{"compound": "AlTi4N3 MAX phase", "method": "r2SCAN", "centroid of the Al-projected phonon DOS [cm-1]": 255, "centroid of the Ti-projected phonon DOS [cm-1]": 289, "centroid of the N-projected phonon DOS [cm-1]": 557}
{"compound": "AgMnV2O7", "space_group": "C2", "method": "r2SCAN+U", "centroid of the Ag-projected phonon DOS [cm-1]": 82, "centroid of the Mn-projected phonon DOS [cm-1]": 250, "centroid of the V-projected phonon DOS [cm-1]": 399, "centroid of the O-projected phonon DOS [cm-1]": 415}
{"compound": "ordered AgTe0.5Se0.5S", "space_group": "Cc", "method": "r2SCAN+rVV10", "centroid of the Ag-projected phonon DOS [cm-1]": 67, "centroid of the Te-projected phonon DOS [cm-1]": 123, "centroid of the Se-projected phonon DOS [cm-1]": 134, "centroid of the S-projected phonon DOS [cm-1]": 216}